| compound | space group | system | theory | result |
|---|---|---|---|---|
| MgNiGe | Pnma | - | r2SCAN | formation energy relative to the convex hull 0.0 meV/atom; cohesive energy (E_coh) 3.78 eV atom⁻¹; density of states at the Fermi level 0.39 per eV per atom; bare Sommerfeld coefficient 2.76 mJ/(mol K²); mass density 5.76 g/cm^3 |
| Mg3RhAg2 (110) surface | P4/mmm | 11.2-Å-thick slab | PBEsol+DMFT | γ 4.704 mJ/(mol K²) |